Computed values

Calculations on Ga8Se5S3 (space group P3m1, No. 156) with PBE+D3(BJ) yield a unit cell volume of 373.2 Å³ and a number of formula units Z of 1.
With GGA-PBE, we obtain for Lu3O3(BO3) (space group P21/m) a unit cell volume of 260.8 Å³ and a number of formula units Z of 2.
Calculations on Hg5CdS2Te4 (space group P3m1, No. 156) with r²SCAN+rVV10 yield a conventional cell volume (12 atoms) of 378.1 Å³.
With GGA-PBEsol, we obtain for Al4AgYGe2 (space group R-3m, No. 166) a volume of the unit cell (hexagonal axes) of 469.2 Å³, a number of atoms in the cell of 24 and a volume per atom of 19.55 Å³.
Calculations on Cs2S (space group Pnma, No. 62) with GGA-PBEsol yield a cell volume of 462.3 Å³, a number of formula units Z of 4 and a volume per atom of 38.53 Å³.
Calculations on RbNa2UCl6 (space group R3) with r²SCAN+U yield a volume of the unit cell (hexagonal axes) of 898.5 Å³ and a number of formula units Z of 3.
Calculations on ZrCo2Si2 (space group Fmmm, No. 69) with TM yield a volume of the unit cell of 263.6 Å³, a number of formula units Z of 4 and a volume per atom of 13.18 Å³.
Calculations on CrAgCs2Br6 (space group Fm-3m, No. 225) with r²SCAN+U yield a cell volume V (Z = 4) of 1255 Å³.
With SevenNet-0 (machine-learned potential), we obtain for Sc3C2Br (space group P-3m1, No. 164) a volume of the conventional unit cell of 94.04 Å³, a number of formula units Z of 1 and a volume per atom of 15.67 Å³.
With r²SCAN+U, we obtain for Cr2NiO7 (space group P21/c, No. 14) a volume of the unit cell (Z = 4) of 650.0 Å³.
Calculations on CrBaSb2 (space group I4/mmm, No. 139) with PET-OMat-S (machine-learned potential) yield a unit cell volume (Z = 4) of 498.9 Å³.
With GFN1-xTB (tight binding), we obtain for Ga2InP2As (space group Imm2, No. 44) a unit cell volume (Z = 2) of 283.6 Å³.